{"formula": "BrF6Rb", "sg": "#166", "xc": "DFT (LDA)", "ΔHf [eV per atom]": -1.7}
{"formula": "CO3Rb2", "sg": "#14", "experiment": "formation enthalpy -1136 kJ/mol (298 K)", "xc": "r²SCANh", "ΔHf [eV per atom]": -1.9}
{"formula": "In7P5Sb2", "sg": "R3m", "xc": "r²SCAN+D3(BJ)", "remark": "doubtful: it includes the strain energy of another functional's geometry", "ΔHf [eV per atom]": -0.3}
{"formula": "MgO3V", "sg": "#2", "xc": "r²SCAN+U", "ΔHf [eV per atom]": -2.7}